Simulation summary

| crystal | space group | functional | lowest zone-center optical phonon frequency (MLIP, imaginary shown as negative) [cm-1] | highest zone-centre mode wavenumber from an ML force field neglecting LO/TO splitting [cm-1] | lowest phonon frequency at cell-doubling wavevectors from a machine-learning potential (negative if imaginary) [cm-1] | most negative phonon frequency (MLIP, 0 if no imaginary modes) [cm-1] | phonon ω_max (MLIP) [cm-1] | mean phonon frequency ⟨ω⟩ (MLIP) [cm-1] |
|---|---|---|---|---|---|---|---|---|
| Ta2IrB2 | P4/mbm | a learned potential, harmonic, on a structure that the potential relaxed and DFT didn't | 133 | 641 | 86 | 0 | 641 | 309 |